orthorhombic Sc-Mn-Ru compound Sc<sub>6</sub>MnRu<sub>5</sub> in Immm was studied in r2SCAN, where its resistivity–mean free path product along the worst axis equals 15.5 ×10⁻¹⁶ Ω m².
Within r2SCAN, LaZnGe in P-6m2 is found to have a resistivity–mean free path product along the worst axis of 21.1 ×10⁻¹⁶ Ω m².
Within r²SCAN+rVV10, tetragonal La<sub>5</sub>PS<sub>4</sub> in I4/mmm is found to have a resistivity–mean free path product along the worst axis of 19.1 ×10⁻¹⁶ Ω m².
Within r2SCAN, monoclinic Co-Cu-Al compound Co<sub>4</sub>CuAl<sub>12</sub> in C2/m is found to have a resistivity–mean free path product along the worst axis of 63.7 ×10⁻¹⁶ Ω m².
orthorhombic lutetium osmium boride Lu<sub>2</sub>OsB<sub>6</sub> in Pbam was studied in r2SCAN, where its resistivity–mean free path product along the worst axis equals 111 ×10⁻¹⁶ Ω m².
orthorhombic Ti-Pd-Al compound Ti<sub>2</sub>Pd<sub>3</sub>Al in Cmmm was studied in r2SCAN, where its resistivity–mean free path product along the worst axis equals 28.7 ×10⁻¹⁶ Ω m².
PdAuO2 in P63/mmc was studied in r2SCAN, where its resistivity–mean free path product along the worst axis equals 141 ×10⁻¹⁶ Ω m².
Within r2SCAN, ZrFe4Al8 in I4/mmm is found to have a resistivity–mean free path product along the worst axis of 22.8 ×10⁻¹⁶ Ω m² and a spin polarization of the current of 33 %.